First-principles data

- WRuAl (I4mm): TM (ρλ)_ab 12.88 10⁻¹⁶ Ω m², bulk resistivity × MFP, c direction 10.73 10⁻¹⁶ Ω m²
- hafnium palladium phosphide HfPd2P2 (P-3m1, #164): DFT-PBEsol (ρλ)_ab 9.077 10⁻¹⁶ Ω m², bulk resistivity × MFP, c direction 8.211 10⁻¹⁶ Ω m², isotropic Poisson ratio (VRH) 0.347, longitudinal wave speed c_L in a polycrystal 5.072 km s⁻¹, aggregate shear-wave velocity V_S 2.457 km s⁻¹, elastic Debye temperature θ_D 326.3 K
- TiAu intermetallic (P4/mmm, #123): N12 (ρλ)_ab 4.993 10⁻¹⁶ Ω m², bulk resistivity × MFP, c direction 7.630 10⁻¹⁶ Ω m²
- V2PdCu intermetallic (P4/mmm, #123), lattice fixed to that of V2NiCu: DFT-PBEsol (ρλ)_ab 4.975 10⁻¹⁶ Ω m², bulk resistivity × MFP, c direction 10.06 10⁻¹⁶ Ω m²
- Hf2CSn (R3m, #160): DFT-PBEsol (ρλ)_ab 11.50 10⁻¹⁶ Ω m², bulk resistivity × MFP, c direction 24.80 10⁻¹⁶ Ω m²
- PtPd (P-6m2): DFT-PBEsol (ρλ)_ab 3.898 10⁻¹⁶ Ω m², bulk resistivity × MFP, c direction 8.357 10⁻¹⁶ Ω m²
- Ca2AgIn (P4/mmm): DFT-PBEsol (ρλ)_ab 10.95 10⁻¹⁶ Ω m², bulk resistivity × MFP, c direction 11.96 10⁻¹⁶ Ω m², isotropic Poisson ratio (VRH) 0.293, longitudinal wave speed c_L in a polycrystal 3.699 km s⁻¹, aggregate shear-wave velocity V_S 2.001 km s⁻¹, elastic Debye temperature θ_D 225.0 K
- calcium ruthenium zinc boride CaRu2Zn2B (P4/mmm, #123): DFT-PBEsol (ρλ)_ab 15.53 10⁻¹⁶ Ω m², bulk resistivity × MFP, c direction 14.56 10⁻¹⁶ Ω m², isotropic Poisson ratio (VRH) 0.305, longitudinal wave speed c_L in a polycrystal 5.429 km s⁻¹, aggregate shear-wave velocity V_S 2.876 km s⁻¹, elastic Debye temperature θ_D 383.8 K
- Sc3As2S (P-3m1, #164): DFT-PBEsol (ρλ)_ab 17.54 10⁻¹⁶ Ω m², bulk resistivity × MFP, c direction 21.59 10⁻¹⁶ Ω m², isotropic Poisson ratio (VRH) 0.229, longitudinal wave speed c_L in a polycrystal 6.243 km s⁻¹, aggregate shear-wave velocity V_S 3.701 km s⁻¹, elastic Debye temperature θ_D 458.2 K
- In (I4/mmm, #139), uniaxial strain ∥ [001]: +2%, transverse dimensions constant: DFT (LDA) (ρλ)_ab 7.808 10⁻¹⁶ Ω m², bulk resistivity × MFP, c direction 7.516 10⁻¹⁶ Ω m²
- copper silicide Cu3Si (P4/mmm, #123), lattice fixed to that of Ru3Si: DFT-r2SCAN (ρλ)_ab 7.971 10⁻¹⁶ Ω m², bulk resistivity × MFP, c direction 10.55 10⁻¹⁶ Ω m²